At the r2SCAN level, Th5Rh2 (space group C2/c) shows a ΔHf of -0.54 eV/atom.
According to r²SCAN+rVV10 with HSE06 band edges, KMgH3(100) (Pm-3m)/ZnIn2Se4(100) (I-4) has a valence band lineup (film measured from the substrate) of 0.0586 eV and a conduction band lineup (film measured from the substrate) of 1.86 eV.
At the HSE06 level, a W antisite on the Sr site (W_Sr) in Sr3WO6 (space group R-3) shows a (4+/3+) defect level above the top of the valence band of 2.71 eV, a (4+/3+) defect level below the bottom of the conduction band of 2.02 eV, a (3+/2+) defect level above the top of the valence band of 4.31 eV and a (3+/2+) defect level below the bottom of the conduction band of 0.43 eV.
According to r²SCAN+rVV10, TlTbSe2 (space group R-3m) (at 600 K) has a 3rd-order/2nd-order force ratio in percent for thermal displacements with classical statistics of 30, a percent of heat-carrying phonon scattering due to four-phonon processes of 29 and a percentage of lattice thermal conductivity from wave-like tunnelling of 14.